Calculated properties

Al$_{2}$MgSiN$_{4}$ in I$\bar{4}$2m, tetragonal; HSE06 hybrid DFT; unit cell volume: 167.4 Å³; number of formula units Z: 2
Sb$_{2}$Ga$_{2}$O$_{4}$SeS in I4mm, tetragonal; DFT (PBEsol); unit cell volume (Z = 2): 316.9 Å³
Li$_{2}$BaSiTe$_{3}$Se in Cm, monoclinic; r2SCAN meta-GGA; unit cell volume: 484.1 Å³; number of formula units Z: 2
sodium copper fluoride NaCuF$_{2}$ in P4/mmm, tetragonal; DFT (PBE); unit cell volume (Z = 1): 49.75 Å³
Ir$_{4}$Te$_{7}$Se in P3m1, trigonal; r²SCAN+rVV10; unit cell volume: 285.6 Å³; number of formula units Z: 1; volume per atom: 23.80 Å³
Cd$_{2}$SSe in I$\bar{4}$2d, tetragonal; HSE06 hybrid DFT; unit cell volume: 434.8 Å³; number of formula units Z: 4
indium telluride In$_{3}$Te$_{4}$ in R$\bar{3}$m, rhombohedral; r²SCAN+rVV10; unit cell volume (hexagonal axes): 650.6 Å³; number of formula units Z: 3
cesium vanadium bromide Cs$_{3}$V$_{2}$Br$_{7}$ in Cmmm, orthorhombic; r2SCAN meta-GGA; unit cell volume: 845.0 Å³; number of atoms in the cell: 24; volume per atom: 35.21 Å³
In$_{3}$PAs$_{2}$ in I$\bar{4}$m2, tetragonal; DFT-LDA; unit cell volume: 316.3 Å³; number of formula units Z: 2
intermetallic MgTaAg$_{6}$ in P4/mmm, tetragonal; HSE06 hybrid DFT; unit cell volume: 142.7 Å³; number of atoms in the cell: 8
intermetallic LiSnBi$_{3}$ in R3m, rhombohedral; r2SCAN meta-GGA; unit cell volume (hexagonal axes): 467.9 Å³; number of formula units Z: 3
In$_{2}$PSb in R$\bar{3}$m, rhombohedral; DFT (PBEsol); unit cell volume (hexagonal axes): 290.9 Å³; number of formula units Z: 3
intermetallic Ta$_{4}$Au in I4/m, tetragonal; EAM (force field) (remark: doubtful: it relaxed to a cell whose proportions differ from the given one's by over 8%); unit cell volume: 183.4 Å³; number of formula units Z: 2
intermetallic Pd$_{7}$In in Fm$\bar{3}$m, cubic; revTPSS; unit cell volume: 483.0 Å³; number of formula units Z: 4
yttrium gallium aluminum nitride Y$_{2}$Ga$_{2}$AlN$_{5}$ in R$\bar{3}$m, rhombohedral; r2SCAN meta-GGA; unit cell volume (hexagonal axes, Z = 3): 337.0 Å³
CaSc2TeO7 in Cmcm; r2SCAN meta-GGA; unit cell volume: 528.9 Å³; number of formula units Z: 4
WReON3H2 in Pm; r²SCAN+rVV10; unit cell volume (8 atoms): 73.60 Å³; volume per atom: 9.200 Å³
aluminum tantalum nitride AlTa$_{3}$N$_{4}$ in P6$_{3}$/mmc, hexagonal; r2SCAN meta-GGA; unit cell volume: 160.3 Å³; number of formula units Z: 2
chalcopyrite copper indium sulfide in I$\bar{4}$2d, tetragonal; r²SCAN+rVV10; unit cell volume (16 atoms): 334.9 Å³
silver indium fluoride AgIn$_{2}$F$_{7}$ in R$\bar{3}$m, rhombohedral; r2SCAN meta-GGA; unit cell volume (hexagonal axes): 400.0 Å³; number of formula units Z: 3
MgZn2O3 in Imm2; PBEsol+D3; unit cell volume: 141.2 Å³; number of formula units Z: 2
Pt5CdSi in P4/mmm; r2SCAN meta-GGA; unit cell volume (7 atoms): 111.0 Å³; volume per atom: 15.86 Å³
Ni$_{4}$PdCoPt$_{2}$Si$_{4}$ in I4mm, tetragonal; DFT-LDA; unit cell volume: 285.7 Å³; number of atoms in the cell: 24
calcium zinc antimonide CaZn$_{2}$Sb$_{2}$ in P$\bar{3}$m1, trigonal; DFT (PBE); unit cell volume (5 atoms): 130.8 Å³